Q: What does r²SCAN and HSE06 give for tetragonal V2Cu2BaO8 (I-42d, no. 122)?
A: The highest longitudinal-optic (LO) polar mode frequency is 929 1/cm.

Task: estimate the GGA-PBEsol result for PbSrCrSnO6 (F-43m) (remark: doubtful: the average over energy may be far from the value at the Fermi level itself, and can even change the other way).
Answer: electronic DOS in a window of about ±0.2 eV centered on the Fermi energy 0.426 states/eV per atom

Task: estimate the r²SCAN result for orthorhombic CaBaO2 (Pnma, no. 62).
Answer: ε_inf 3.79, ε_ion 13.4, index of refraction 1.95, Δn 0.037, below-gap reflectance 0.103 and electronic polarizability 8.10 Å³ per formula unit

Q: What does r²SCAN+rVV10 give for rhombohedral PtLa2P (R-3m, no. 166)?
A: The La 5d projected DOS at the Fermi level (states/eV per La atom) is 0.94, the La 4f projected DOS at the Fermi level (states/eV per La atom) is 0.091, the Pt 5d projected DOS at the Fermi level (states/eV per Pt atom) is 0.11 and the P 3p projected DOS at the Fermi level (states/eV per P atom) is 0.20.

Task: estimate the r²SCAN result for orthorhombic Ni4La3Sb4 (Immm, no. 71).
Answer: atomic volume 22 Å3/atom

Q: What does HSE06 give for a C_i-Te_Si pair in diamond cubic silicon (remark: the host may rearrange around Te_Si–C_i(0); shallow levels aren't counted)?
A: The min. stable charge state is 0 e.

Task: estimate the r²SCAN+U result for monoclinic V2FeBa2O9 (P21/m, no. 11).
Answer: magnetic transition temperature (MFA) 90 K, Curie-Weiss temperature θ_CW 90 K and width of the magnon spectrum 22 meV

Q: What does r²SCAN+rVV10 shifted to the HSE06 gap give for monoclinic C11H4O3S2 (P21, no. 4)?
A: The n(589 nm) at 23° from the a axis is 1.58, the refractive index at 15° from [001] at a wavelength of 589 nm is 2.48 and the RI at 589 nm (along b) is 3.07.

Task: estimate the r²SCAN result for the (11-20) surface of rhombohedral YLaS2 (R-3m, no. 166) (slab thickness = 3.9 Å).
Answer: γ_surf 1.1 J/m^2

Q: What does r²SCAN give for orthorhombic Al2Au10Sr (Fmmm, no. 69) (remark: metallic, and in good metals electrons carry most of the heat)?
A: The Pugh's ratio B/G is 4.84, the longitudinal wave velocity is 3.05 km/s, the shear-wave speed c_s is 1.23 km/s, the mean sound velocity v_m is 1.39 km/s, the T_Debye is 155 K and the minimum lattice thermal conductivity is 0.43 W/mK.

Q: What does r²SCAN give for orthorhombic Al2Cu3Pd (Fddd, no. 70)?
A: The Pd 4d electron count per atom (filled states) is 9.4, the occupied Pd 4d band center relative to the Fermi level is -4.00 eV, the Cu 3d electron count per atom (filled states) is 9.7, the occupied Cu 3d band center relative to the Fermi level is -3.39 eV, the Al 3p electron count per atom (filled states) is 2.5 and the occupied Al 3p band center relative to the Fermi level is -4.15 eV.

Task: estimate the r²SCAN+rVV10 result for Mn2TiS6 (P-3m1) (remark: has imaginary modes; may be too low, without LO-TO splitting).
Answer: highest phonon frequency ω_max 408 1/cm

Q: What does r²SCAN+rVV10 give for triclinic PdAs2F12 (P-1, no. 2)?
A: The m_e*[100] is 2.5 m_0 and the effective electron mass at 25° to the [01−1] direction is 49 m_0.

Task: estimate the LDA result for CsNa2H3 (Immm).
Answer: static ε_r 9

Task: estimate the HSE06 result for Mg_Cu in chalcopyrite copper aluminium diselenide (I-42d, no. 122) (remark: further charges may be stable).
Answer: E(0/+) - E_VBM 2.25 eV and E_CBM - E(0/+) 0.03 eV

Task: estimate the r²SCAN result for trigonal Cs3KN2O6 (P-3m1, no. 164).
Answer: formation enthalpy -1.0 eV/atom

Q: What does r²SCAN+rVV10 give for CsTlRuO4 (I-4)?
A: The mean Bader basin volume V_Bader of Cs is 39.3 Å3, the mean Bader basin volume V_Bader of Tl is 34.4 Å3, the mean Bader basin volume V_Bader of Ru is 13.4 Å3 and the mean Bader basin volume V_Bader of O is 19.6 Å3.

Task: estimate the r²SCAN+rVV10 result for C10H8Cl3NOS (P-1).
Answer: Bader partial charge averaged over C sites 0.23 e, Bader partial charge averaged over H sites 0.09 e, Bader partial charge averaged over O sites -1.24 e, Bader partial charge averaged over N sites -1.27 e, Bader partial charge averaged over S sites 0.07 e and Bader partial charge averaged over Cl sites -0.18 e

Q: What does r²SCAN+rVV10 give for tetragonal La2SrSbN (P4/mmm, no. 123)?
A: The Sr-site V_zz is -14.2 ×10²¹ V/m², the (V_xx − V_yy)/V_zz at the Sr site is 0.00, the absolute value of eQV_zz/h at the strontium nucleus is 105 MHz, the highest NQR transition frequency for Sr is 17.5 MHz, the La-site V_zz is -34.6 ×10²¹ V/m² and the (V_xx − V_yy)/V_zz at the La site is 0.06.

Task: estimate the r²SCAN+rVV10 result for Pnma YF3(010) on Fd-3m Si(110), fit 2.
Answer: work per unit area to separate the interface into two free surfaces 0.544 J/m^2, closest atomic contact across the interface 1.71 Å and potential step due to the interface dipole -1.21 eV

Q: What does r²SCAN give for tetragonal InWHf2 (P4/mmm, no. 123)?
A: The ω_p is 4.07 eV, the rms band velocity at the Fermi level is 5.19 ×10⁵ m/s, the product of resistivity and mean free path is 16.3 ×10⁻¹⁶ Ω m², the ħω_p,min is 3.67 eV, the highest plasma frequency ω_p in any direction is 4.25 eV and the resistivity–mean free path product along the best axis is 15.3 ×10⁻¹⁶ Ω m².

Q: What does PBEsol with spin–orbit coupling give for tetragonal AgHf2 (I4/mmm, no. 139)?
A: The maximum phonon energy is 21 meV.

Q: What does r²SCAN give for monoclinic calcium metaniobate (CaNb2O6) (C2/m, no. 12)?
A: The rms displacement of Ca along the a axis at 298 K is 0.105 Å, the √⟨u_b²⟩ of Ca at 298 K is 0.085 Å, the Ca c-axis RMS displacement at 298 K is 0.080 Å, the rms displacement of Nb along the a axis at 298 K is 0.066 Å, the √⟨u_b²⟩ of Nb at 298 K is 0.059 Å and the Nb c-axis RMS displacement at 298 K is 0.070 Å.

Task: estimate the r²SCAN result for orthorhombic Zn10LaSr (Pmmm, no. 47).
Answer: unscreened free-electron (Drude) plasma energy 4.71 eV, minimum unscreened plasma energy over polarizations 3.94 eV, ħω of the lowest plasmon 11.64 eV, plasmonic figure of merit −ε′/ε″ at 633 nm 0.12, solar absorptance α_s (opaque) 35 % and light transmittance τ_v of a 10 nm layer 15 %